Simulation summary

According to r²SCAN+rVV10, La2PS (R-3m) has an energy above the convex hull of 0.0 meV per atom, an energy of cohesion of 5.97 eV/atom, a total density of states (TDOS) at E_F of 0.36 per eV per atom, a band value of the electronic specific heat coefficient of 3.44 mJ/(mol K²) and a theoretical density of 5.35 g/cm^3.

At the PBEsol+DMFT level, Ca2MoO4 (I4/mmm) (on the lattice of Sr2MoO4) shows an electronic specific heat coefficient C_el/T of 10.815 mJ/(mol K²).

According to PBEsol+DMFT, WMoN (Imma) has an electronic specific heat coefficient C_el/T of 3.780 mJ/(mol K²).

At the r²SCAN level, Rh2GeAs (Pmc2_1) shows an energy above the convex hull of 0.0 meV per atom, an energy of cohesion of 5.01 eV/atom, a total density of states (TDOS) at E_F of 0.16 per eV per atom, a band value of the electronic specific heat coefficient of 1.56 mJ/(mol K²) and a theoretical density of 9.57 g/cm^3.